Simulation summary

Calculations on zinc-blende gallium arsenide with PBEsol+D3 yield a conventional cell volume of 182.9 Å³, a number of atoms in the cell of 8 and a volume per atom of 22.86 Å³.
Calculations on NdGaO3 in Pnma with HSEsol yield a volume of the unit cell of 225.2 Å³ and a number of formula units Z of 4.